Computed values

Si0.875Cr0.125Se2 (space group P21/c), random alloy / r2SCAN+rVV10 / formation energy -0.47 eV/atom